First-principles data

Sr$_{2}$Cu$_{2}$Al [R$\bar{3}$m, No. 166] | DFT-r2SCAN | formation energy from the elements -0.19 eV atom⁻¹
Co$_{3}$(AsO$_{4}$)$_{2}$ [P2$_{1}$/c, No. 14] | r²SCAN+U | elastic tensor component C$_{44}$ 60.2 GPa | elastic tensor component C$_{55}$ 54.6 GPa | elastic tensor component C$_{66}$ 55.7 GPa | elastic tensor component C$_{15}$ -11.9 GPa | elastic tensor component C$_{25}$ -7.1 GPa | elastic tensor component C$_{35}$ -3.1 GPa
CaGa$_{2}$Se$_{4}$ [Cccm, No. 66] | r²SCAN+rVV10 | per-atom electron population of the occupied Ga(4s) states 1.0 | Ga 4s-band center vs. VBM (occupied states) -6.76 eV | per-atom electron population of the occupied Ga(4p) states 1.7 | per-atom electron population of the occupied Se(4p) states 4.7 | Se 4p-band center vs. VBM (occupied states) -2.06 eV
TlInGeSe3 [P21/m] | r²SCAN+rVV10 | per-atom electron population of the occupied Ge(4s) states 1.6 | Ge 4s-band center vs. VBM (occupied states) -7.67 eV | per-atom electron population of the occupied Ge(4p) states 2.2 | per-atom electron population of the occupied Se(4p) states 4.5 | Se 4p-band center vs. VBM (occupied states) -2.85 eV
ZrPd$_{2}$Cu [I4/mmm, No. 139] | EAM (force field) (remark: doubtful: it relaxed to a cell whose proportions differ from the given one's by over 8%) | lowest zone-center optical phonon frequency (negative if imaginary) 112.8 cm-1
Ni2Ga2Ge [P-3m1] | DFT-r2SCAN | PDOS(E$_{F}$) of nickel 3d orbitals per eV per atom of Ni 0.30 | PDOS(E$_{F}$) of gallium 4s orbitals per eV per atom of Ga 0.065 | PDOS(E$_{F}$) of gallium 4p orbitals per eV per atom of Ga 0.13 | PDOS(E$_{F}$) of germanium 4s orbitals per eV per atom of Ge 0.085 | PDOS(E$_{F}$) of germanium 4p orbitals per eV per atom of Ge 0.22
Ti4Ta2C3S3 [C2/c] | DFT-r2SCAN | PDOS(E$_{F}$) of titanium 3d orbitals per eV per atom of Ti 0.75 | PDOS(E$_{F}$) of tantalum 5d orbitals per eV per atom of Ta 0.44 | PDOS(E$_{F}$) of carbon 2p orbitals per eV per atom of C 0.056 | PDOS(E$_{F}$) of sulfur 3p orbitals per eV per atom of S 0.082
wolframite-type InTaO$_{4}$, Cr substituting for Ta (CrTa) | DFT-HSE06 | (+/0) thermodynamic transition level above the valence band edge 1.33 eV | (+/0) thermodynamic transition level below the conduction band edge 3.97 eV | (0/-) thermodynamic transition level above the valence band edge 1.75 eV | (0/-) thermodynamic transition level below the conduction band edge 3.55 eV | (-/2-) thermodynamic transition level above the valence band edge 2.78 eV | (-/2-) thermodynamic transition level below the conduction band edge 2.52 eV
Zn$_{4}$B$_{6}$O$_{12}$S (100) surface [I$\bar{4}$3m, No. 217], half a plane of B termination above 2 Zn, from the bulk band edges | DFT-r2SCAN | surface electron affinity (EA) 2.69 eV
NbO2 [P21/c] | DFT-r2SCAN | electron density-of-states effective mass 1.3 m0 | electron effective density of states (Nc) at 300 K 3.9e+19 cm^-3 | energy difference between the first and second conduction bands 0.00 eV | effective hole mass 2.3 m0 | m$_{h}$* (DOS) 2.8 m0 | effective DOS N$_{v}$ (T = 300 K) 1.2e+20 cm^-3
ordered Mg$_{0.8}$Hg$_{0.2}$S [R3m, No. 160], Hg vacancy (VHg), in the growth that favours it most | r²SCAN with HSE06 band edges (remark: further charges may be stable) | midgap formation energy 1.40 eV
SnPb2Si [R3m] | PET-OMat-S (machine-learned potential) | C$_{44}$ 13.70 GPa | highest Γ-point phonon frequency of the simulation cell 269.6 cm-1 | Hill-averaged Poisson ratio 0.318 | polycrystalline longitudinal sound velocity 2.914 km/s | transverse wave speed c$_{T}$ in a polycrystalline solid 1.505 km/s | Θ$_{D}$ (elastic) 152.7 K